Calculated properties

At the r2SCAN+U level, Ba2LaWO6 in P21/c shows a stiffness coefficient c11 of 186 GPa, a stiffness coefficient c12 of 118 GPa, a stiffness coefficient c13 of 105 GPa, a stiffness coefficient c22 of 184 GPa, a stiffness coefficient c23 of 70.6 GPa and a stiffness coefficient c33 of 210 GPa.
At the r²SCAN level, cubic YAgAuAl in F-43m, no. 216 shows a stiffness coefficient c11 of 125 GPa, a stiffness coefficient c12 of 91.0 GPa and a stiffness coefficient c44 of 12.4 GPa.
According to r²SCAN, orthorhombic Y4Co3Ga in Pmm2, no. 25 has a stiffness coefficient c11 of 85.8 GPa, a stiffness coefficient c12 of 58.3 GPa, a stiffness coefficient c13 of 55.8 GPa, a stiffness coefficient c22 of 86.8 GPa, a stiffness coefficient c23 of 49.2 GPa and a stiffness coefficient c33 of 68.7 GPa.
At the r2SCAN+rVV10 level, triclinic C30H24MnN4O8 in P-1, no. 2 shows a stiffness coefficient c44 of 11.0 GPa, a stiffness coefficient c55 of 21.0 GPa, a stiffness coefficient c66 of 11.3 GPa, a stiffness coefficient c14 of 1.4 GPa, a stiffness coefficient c15 of 9.0 GPa and a stiffness coefficient c16 of -12.3 GPa.
At the r²SCAN level, Ta2NbPd in P4/mmm shows a stiffness coefficient c11 of 272 GPa, a stiffness coefficient c12 of 196 GPa, a stiffness coefficient c13 of 153 GPa, a stiffness coefficient c33 of 285 GPa, a stiffness coefficient c44 of 66.2 GPa and a stiffness coefficient c66 of 60.7 GPa.
According to r²SCAN, cubic PdP2 in Pa-3, no. 205 has a stiffness coefficient c11 of 341 GPa, a stiffness coefficient c12 of 58.0 GPa and a stiffness coefficient c44 of 77.7 GPa.
According to r²SCAN, VPd6Cu in P4/mmm has a stiffness coefficient c11 of 231 GPa, a stiffness coefficient c12 of 162 GPa, a stiffness coefficient c13 of 156 GPa, a stiffness coefficient c33 of 228 GPa, a stiffness coefficient c44 of 94.5 GPa and a stiffness coefficient c66 of 100 GPa.
According to r²SCAN, hexagonal Hf2NiP2 in P6_3/mmc, no. 194 has a stiffness coefficient c11 of 322 GPa, a stiffness coefficient c12 of 133 GPa, a stiffness coefficient c13 of 124 GPa, a stiffness coefficient c33 of 221 GPa and a stiffness coefficient c44 of 114 GPa.
According to r²SCAN, monoclinic Y3Ag2Sn4 in C2/m, no. 12 has a stiffness coefficient c11 of 90.4 GPa, a stiffness coefficient c12 of 71.7 GPa, a stiffness coefficient c13 of 37.7 GPa, a stiffness coefficient c22 of 130 GPa, a stiffness coefficient c23 of 37.4 GPa and a stiffness coefficient c33 of 151 GPa.
At the r²SCAN level, MgHgS2 in Cm shows a stiffness coefficient c44 of 23.1 GPa, a stiffness coefficient c55 of 18.6 GPa, a stiffness coefficient c66 of 13.1 GPa, a stiffness coefficient c15 of 2.6 GPa, a stiffness coefficient c25 of 6.5 GPa and a stiffness coefficient c35 of -9.5 GPa.
At the r²SCAN level, orthorhombic CrAsTe in Pca2_1, no. 29 shows a stiffness coefficient c11 of 163 GPa, a stiffness coefficient c12 of 33.6 GPa, a stiffness coefficient c13 of 34.1 GPa, a stiffness coefficient c22 of 156 GPa, a stiffness coefficient c23 of 32.3 GPa and a stiffness coefficient c33 of 166 GPa.
According to r²SCAN, Zn4GaAl7 in P-3m1 has a stiffness coefficient c11 of 123 GPa, a stiffness coefficient c12 of 62.2 GPa, a stiffness coefficient c13 of 73.5 GPa, a stiffness coefficient c33 of 125 GPa, a stiffness coefficient c44 of 27.9 GPa and a stiffness coefficient c14 of -0.3 GPa.
At the r²SCAN level, orthorhombic Zr3AlN in Cmcm, no. 63 shows a stiffness coefficient c11 of 276 GPa, a stiffness coefficient c12 of 97.4 GPa, a stiffness coefficient c13 of 91.6 GPa, a stiffness coefficient c22 of 225 GPa, a stiffness coefficient c23 of 88.0 GPa and a stiffness coefficient c33 of 263 GPa.
At the r²SCAN level, tetragonal AgMgPO4 in I-4, no. 82 shows a stiffness coefficient c16 of 0.8 GPa.
At the r²SCAN level, tetragonal BaIn3Ga in I4mm, no. 107 shows a stiffness coefficient c11 of 65.6 GPa, a stiffness coefficient c12 of 32.6 GPa, a stiffness coefficient c13 of 27.4 GPa, a stiffness coefficient c33 of 81.3 GPa, a stiffness coefficient c44 of 26.9 GPa and a stiffness coefficient c66 of 25.7 GPa.
According to r²SCAN, Sc3Pt2Ag3 in P-62m has a stiffness coefficient c11 of 163 GPa, a stiffness coefficient c12 of 91.6 GPa, a stiffness coefficient c13 of 83.3 GPa, a stiffness coefficient c33 of 121 GPa and a stiffness coefficient c44 of 45.3 GPa.
At the r²SCAN level, monoclinic CaNiIn in C2/m, no. 12 shows a stiffness coefficient c11 of 78.3 GPa, a stiffness coefficient c12 of 54.0 GPa, a stiffness coefficient c13 of 29.0 GPa, a stiffness coefficient c22 of 87.7 GPa, a stiffness coefficient c23 of 32.2 GPa and a stiffness coefficient c33 of 78.3 GPa.
According to r²SCAN, rhombohedral Y8GeSe3S3 in R-3m, no. 166 has a stiffness coefficient c11 of 141 GPa, a stiffness coefficient c12 of 42.6 GPa, a stiffness coefficient c13 of 53.1 GPa, a stiffness coefficient c33 of 123 GPa, a stiffness coefficient c44 of 57.5 GPa and a stiffness coefficient c14 of -15.9 GPa.
According to r²SCAN, orthorhombic CrWN2 in Amm2, no. 38 has a stiffness coefficient c11 of 620 GPa, a stiffness coefficient c12 of 188 GPa, a stiffness coefficient c13 of 80.5 GPa, a stiffness coefficient c22 of 657 GPa, a stiffness coefficient c23 of 142 GPa and a stiffness coefficient c33 of 449 GPa.
At the r²SCAN level, tetragonal Y3CSb in P4/mbm, no. 127 shows a stiffness coefficient c11 of 159 GPa, a stiffness coefficient c12 of 55.0 GPa, a stiffness coefficient c13 of 48.1 GPa, a stiffness coefficient c33 of 149 GPa, a stiffness coefficient c44 of 51.9 GPa and a stiffness coefficient c66 of 56.5 GPa.
At the r2SCAN+U level, Y2FeCrO6 in P21/c shows a stiffness coefficient c11 of 313 GPa, a stiffness coefficient c12 of 155 GPa, a stiffness coefficient c13 of 126 GPa, a stiffness coefficient c22 of 337 GPa, a stiffness coefficient c23 of 142 GPa and a stiffness coefficient c33 of 310 GPa.
At the r²SCAN level, Mg6Cu16Si7-type Hf6Ni16Ge7 shows a stiffness coefficient c11 of 328 GPa, a stiffness coefficient c12 of 134 GPa and a stiffness coefficient c44 of 95.5 GPa.
According to r²SCAN, monoclinic La2MnTiS6 in P2_1/c, no. 14 has a stiffness coefficient c44 of 52.2 GPa, a stiffness coefficient c55 of 35.6 GPa, a stiffness coefficient c66 of 34.8 GPa, a stiffness coefficient c15 of 1.4 GPa, a stiffness coefficient c25 of 0.4 GPa and a stiffness coefficient c35 of 3.7 GPa.
At the r²SCAN level, Pt2NiAl in Cmmm shows a stiffness coefficient c44 of 121 GPa, a stiffness coefficient c55 of 81.6 GPa and a stiffness coefficient c66 of 121 GPa.